{"compound": "Pb6HgSe7", "space_group": "I4/mmm, #139", "method": "r2SCAN", "lowest optical phonon at the zone centre (negative if imaginary) [cm⁻¹]": -43.73}
{"compound": "TaRh", "space_group": "P2_1/m, #11", "method": "PBEsol", "lowest optical phonon at the zone centre (negative if imaginary) [cm⁻¹]": 78.08, "electron-phonon coupling constant λ": 0.523, "electrons' mean free path at 300 K [nm]": 5.627}
{"compound": "ScAlN2", "space_group": "R3m, #160", "system": "(0001) plane strained biaxially by +1%", "method": "BEEF-vdW", "lowest optical phonon at the zone centre (negative if imaginary) [cm⁻¹]": 172.5}
{"compound": "Cd3Zn2Se3STe", "space_group": "Cm, #8", "system": "under uniaxial strain of -1% in the [010] direction", "method": "Stillinger-Weber (force field)", "lowest optical phonon at the zone centre (negative if imaginary) [cm⁻¹]": 59.60}
{"compound": "CdIr2Ge2", "space_group": "I4/mmm, #139", "method": "LDA", "lowest optical phonon at the zone centre (negative if imaginary) [cm⁻¹]": 47.46}
{"compound": "MgCd2HgSe4", "space_group": "I-42m, #121", "system": "(001) plane strained biaxially by +2.4%", "method": "PBEsol", "lowest optical phonon at the zone centre (negative if imaginary) [cm⁻¹]": 35.30}
{"compound": "NiCuGaAl", "space_group": "F-43m, #216", "method": "SevenNet-l3i5 (machine-learned potential)", "lowest optical phonon at the zone centre (negative if imaginary) [cm⁻¹]": 117.0}
{"compound": "Hg3Zn4Se7", "space_group": "I-4m2, #119", "method": "PBEsol", "lowest optical phonon at the zone centre (negative if imaginary) [cm⁻¹]": 21.41, "mean lattice thermal conductivity at 300 K [W/(m K)]": 2.200, "lattice thermal conductivity across the c axis at 300 K [W/(m K)]": 2.636, "mean lattice thermal conductivity at 300 K with a single isotope of each element [W/(m K)]": 2.223}
{"compound": "V4SiS8", "space_group": "F-43m, #216", "system": "in the V4SiSe8 lattice", "method": "PBEsol", "lowest optical phonon at the zone centre (negative if imaginary) [cm⁻¹]": -65.07}
{"compound": "L12 MnPt3", "method": "PBEsol", "lowest optical phonon at the zone centre (negative if imaginary) [cm⁻¹]": 124.2}
{"compound": "Ti2Ta2N3", "space_group": "I4/mmm, #139", "method": "HSE06", "lowest optical phonon at the zone centre (negative if imaginary) [cm⁻¹]": 118.1}
{"compound": "Sn2Hg2ZnS5", "space_group": "R3m, #160", "method": "r2SCAN", "lowest optical phonon at the zone centre (negative if imaginary) [cm⁻¹]": -26.11}
{"compound": "In3BN2P2", "space_group": "P-4m2, #115", "method": "HSE06", "lowest optical phonon at the zone centre (negative if imaginary) [cm⁻¹]": 76.15}
{"compound": "ZrMo2N3", "space_group": "R32", "method": "PBEsol", "lowest optical phonon at the zone centre (negative if imaginary) [cm⁻¹]": 149.4, "resistivity from phonons at 300 K (in the basal plane) [μΩ cm]": 35.16, "resistivity from phonons at 300 K (along c) [μΩ cm]": 200.2, "electron-phonon coupling constant λ": 0.522, "electrons' mean free path at 300 K [nm]": 3.628}
{"compound": "BiAsSe", "space_group": "C2/m, #12", "system": "P = 0.5 GPa", "method": "r²SCAN+D3(BJ)", "lowest optical phonon at the zone centre (negative if imaginary) [cm⁻¹]": -30.22}
{"compound": "PbGe6Si", "space_group": "P3m1, #156", "method": "PET-MAD-S 1.6 (machine-learned potential)", "remark": "metallic, and in good metals electrons carry most of the heat; the lattice part leaves out scattering by electrons, so may be too high", "lowest optical phonon at the zone centre (negative if imaginary) [cm⁻¹]": 32.77, "mean lattice thermal conductivity at 300 K [W/(m K)]": 13.08, "lattice thermal conductivity across the c axis at 300 K [W/(m K)]": 16.61, "lattice thermal conductivity along the c axis at 300 K [W/(m K)]": 6.013, "mean lattice thermal conductivity at 300 K with a single isotope of each element [W/(m K)]": 14.24}
{"compound": "AgSO3 (silver dithionate)", "space_group": "P2_1/m, #11", "method": "HSE06", "remark": "doubtful: this method may have relaxed the cell to another structure than the given one", "lowest optical phonon at the zone centre (negative if imaginary) [cm⁻¹]": -453.6}
{"compound": "Cd3HgZn2Te6", "space_group": "Cm", "system": "+2% biaxial strain in the (100) plane", "method": "r2SCAN", "lowest optical phonon at the zone centre (negative if imaginary) [cm⁻¹]": 25.78}
{"compound": "Al2IBr", "space_group": "C2/m, #12", "method": "r²SCAN+D3(BJ)", "lowest optical phonon at the zone centre (negative if imaginary) [cm⁻¹]": 18.02}
{"compound": "Mo4W3Al", "space_group": "Pmmm, #47", "method": "PBEsol", "lowest optical phonon at the zone centre (negative if imaginary) [cm⁻¹]": 89.76, "electron-phonon coupling constant λ": 0.527, "electrons' mean free path at 300 K [nm]": 4.301}
{"compound": "Cs2NaInH6", "space_group": "Fm-3m", "system": "at 3 GPa", "method": "PBEsol", "lowest optical phonon at the zone centre (negative if imaginary) [cm⁻¹]": 87.18, "mean electronic relative permittivity": 4.354, "long-wavelength refractive index (mean over directions)": 2.087, "birefringence (extraordinary less ordinary index)": 0.000}
{"compound": "Zn2CdHgS3Se", "space_group": "Pm", "method": "HSE06", "lowest optical phonon at the zone centre (negative if imaginary) [cm⁻¹]": 31.89}
{"compound": "MoRuHg", "space_group": "I4mm, #107", "system": "in the MoRuAu lattice", "method": "r2SCAN", "lowest optical phonon at the zone centre (negative if imaginary) [cm⁻¹]": 151.6}
{"compound": "TlCd2BO3BrCl", "space_group": "R3", "method": "r2SCAN", "lowest optical phonon at the zone centre (negative if imaginary) [cm⁻¹]": 17.61}